DFT results

Am2Ge2O7 in Fd-3m
functional: DFT-r2SCAN
C_v(50 K): 33 J/(mol K)
C_v(100 K): 82 J/(mol K)
C_v(200 K): 167 J/(mol K)
C_v(298 K): 212 J/(mol K)
C_v(600 K): 256 J/(mol K)
C_v(1000 K): 267 J/(mol K)

Li2Co(SO4)2 in P21/c
functional: r²SCAN+U
C_v(50 K): 30 J/(mol K)
C_v(100 K): 84 J/(mol K)
C_v(200 K): 161 J/(mol K)
C_v(298 K): 209 J/(mol K)
C_v(600 K): 278 J/(mol K)
C_v(1000 K): 306 J/(mol K)

Na6Be8O11 in P-1
functional: DFT-r2SCAN
C_v(50 K): 60 J/(mol K)
C_v(100 K): 160 J/(mol K)
C_v(200 K): 310 J/(mol K)
C_v(298 K): 410 J/(mol K)
C_v(600 K): 545 J/(mol K)
C_v(1000 K): 592 J/(mol K)

double perovskite La2MgRhO6
functional: DFT-r2SCAN
C_v(50 K): 33 J/(mol K)
C_v(100 K): 86 J/(mol K)
C_v(200 K): 162 J/(mol K)
C_v(298 K): 200 J/(mol K)
C_v(600 K): 235 J/(mol K)
C_v(1000 K): 244 J/(mol K)